First-principles data

Mn2Os(CN)6 (manganese(II) hexacyanoosmate(II)) [P-31m, #162] by r2SCAN shifted to the HSE06 gap → onset of direct absorption at 1 per μm 4.63 eV, computed onset above band gap 0.40 eV, onset of direct absorption at 10 per μm 4.71 eV, direct absorption at 589 nm 0.00 per μm, efficiency of an ideal solar cell 0.5 μm thick by direct absorption 0.0 %
Ti$_{3}$Ru$_{2}$ [P4/mmm], neutral ruthenium-on-titanium antisite (Ru$_{Ti}$) (site 2 of 4), 40-atom cell by GGA-PBEsol → density of states within about 0.4 eV of the Fermi level 0.581 states/eV per atom
ordered Ba$_{0.5}$Sr$_{1.5}$Si [Pmc2$_{1}$] by r²SCAN → rms displacement at 298 K (Si, a) 0.121 Å, rms displacement at 298 K (Si, b) 0.117 Å, rms displacement at 298 K (Si, c) 0.124 Å
Fe$_{2}$RhSn [F$\bar{4}$3m] by r²SCAN → magnetisation 1.15 T, spin polarisation at Fermi level -35 %
NiPd2Cu5 [I4/mmm] by r²SCAN (remark: the magnetic order is undecided) → magnetic moment 0.00 μB/atom
SrMo$_{0.5}$Cr$_{0.5}$O$_{4}$ [I4$_{1}$/a], randomly substituted solid solution by r²SCAN → volume 14.3 Å³/atom
Au$_{3}$Cu on a Si(111) substrate by r²SCAN → interface energy 0.51 J/m²
Y3InS6 [R3] by r2SCAN+rVV10+SOC → electron effective mass 0.86 m_e
K$_{2}$Li(SCN)$_{3}$ [Pna2$_{1}$] by r²SCAN → nearest neighbours (C–N) 1.18 Å, nearest neighbours (C–S) 1.63 Å, nearest neighbours (Li–N) 2.00 Å, nearest neighbours (K–N) 2.89 Å
C22H24CoN4O8 [P-1] by r2SCAN+rVV10 → electrons per atom (filled shells, C 2p) 2.6, band centre from the valence band top (filled shells, C 2p) -5.77 eV, electrons per atom (filled shells, O 2p) 4.9, band centre from the valence band top (filled shells, O 2p) -5.03 eV
P-62m CaP(10-10) on Cmcm Ta3N5(001) by r2SCAN+rVV10 → work of separation 2.10 J/m², shortest distance across 2.37 Å, interface dipole -0.0428 eV
KNaLaNbO$_{5}$ [P4/nmm], tungsten substituting for niobium (W$_{Nb}$) by HSE → transition level above valence band (+1/0) 3.99 eV, transition level below conduction band (+1/0) 1.07 eV